DFT results

Calculations on the Ag-Au-Al compound Ag7Au2Al2 in No. 12 with r2SCAN yield an average Bader volume per Ag atom of 18.3 Å3, an average Bader volume per Au atom of 22.7 Å3 and an average Bader volume per Al atom of 8.3 Å3.

Calculations on the La-Ir compound La7Ir5 in No. 12 with r2SCAN yield an average Bader volume per La atom of 24.1 Å3 and an average Bader volume per Ir atom of 33.3 Å3.

Calculations on the rubidium lithium chromium oxide Rb2LiCrO4 in No. 70 with r²SCAN+U yield an average Bader volume per Rb atom of 26.9 Å3, an average Bader volume per Li atom of 2.8 Å3, an average Bader volume per Cr atom of 7.8 Å3 and an average Bader volume per O atom of 19.1 Å3.

With r²SCAN+rVV10, we obtain for the potassium lithium selenide KLiSe2 in No. 122 an average Bader volume per K atom of 23.8 Å3, an average Bader volume per Li atom of 3.7 Å3 and an average Bader volume per Se atom of 42.3 Å3.

With r2SCAN, we obtain for the cesium barium vanadium oxide Cs4BaV6O18 in No. 161 an average Bader volume per Cs atom of 35.2 Å3, an average Bader volume per Ba atom of 24.7 Å3, an average Bader volume per V atom of 7.8 Å3 and an average Bader volume per O atom of 18.6 Å3.

Calculations on Sc3MgZn8 in P3m1 with r2SCAN yield an average Bader volume per Sc atom of 12.4 Å3, an average Bader volume per Mg atom of 6.7 Å3 and an average Bader volume per Zn atom of 19.1 Å3.

With r2SCAN, we obtain for the La-Pt-Ga compound La3Pt6Ga2 in No. 229 an average Bader volume per La atom of 23.5 Å3, an average Bader volume per Pt atom of 21.0 Å3 and an average Bader volume per Ga atom of 15.0 Å3.

Calculations on C16H17NO2 in No. 2 with r²SCAN+rVV10 yield an average Bader volume per C atom of 9.0 Å3, an average Bader volume per H atom of 6.3 Å3, an average Bader volume per O atom of 17.8 Å3 and an average Bader volume per N atom of 11.3 Å3.

Calculations on the Hf-Pt-Zn compound HfPt2Zn in No. 139 with r2SCAN yield an average Bader volume per Hf atom of 12.0 Å3, an average Bader volume per Pt atom of 19.9 Å3 and an average Bader volume per Zn atom of 11.8 Å3.

With r2SCAN, we obtain for the V-Mo-Al compound V6MoAl in No. 38 an average Bader volume per V atom of 12.7 Å3, an average Bader volume per Mo atom of 19.4 Å3 and an average Bader volume per Al atom of 14.1 Å3.

Calculations on Y2Ni4Ge3P in No. 99 with r2SCAN yield an average Bader volume per Y atom of 14.8 Å3, an average Bader volume per Ni atom of 13.3 Å3, an average Bader volume per Ge atom of 17.8 Å3 and an average Bader volume per P atom of 17.7 Å3.

Calculations on TlBiMnBr6 in P-31c with r²SCAN+U+rVV10 yield an average Bader volume per Tl atom of 32.8 Å3, an average Bader volume per Bi atom of 22.1 Å3, an average Bader volume per Mn atom of 12.4 Å3 and an average Bader volume per Br atom of 39.4 Å3.

With r2SCAN, we obtain for the Ag-In compound Ag3In in No. 59 an average Bader volume per Ag atom of 18.3 Å3 and an average Bader volume per In atom of 18.5 Å3.

Calculations on the beryllium phosphide BeP in No. 12 with r2SCAN yield an average Bader volume per Be atom of 2.2 Å3 and an average Bader volume per P atom of 27.6 Å3.

With r2SCAN, we obtain for the Sr-Ag-In compound Sr8Ag2In in No. 12 an average Bader volume per Sr atom of 31.3 Å3, an average Bader volume per Ag atom of 61.9 Å3 and an average Bader volume per In atom of 81.2 Å3.

With r²SCAN+rVV10, we obtain for the sodium thallium thorium telluride Na3TlTh2Te6 in No. 12 an average Bader volume per Na atom of 10.6 Å3, an average Bader volume per Tl atom of 31.1 Å3, an average Bader volume per Th atom of 24.4 Å3 and an average Bader volume per Te atom of 49.5 Å3.